First-principles data

- Cl4NbO2Ta (#5): r2SCAN+rVV10 density 4.65 g/cc, decomposition energy ΔE_d (compound minus competing phases) 25 meV atom⁻¹, atomization energy per atom 5.40 eV per atom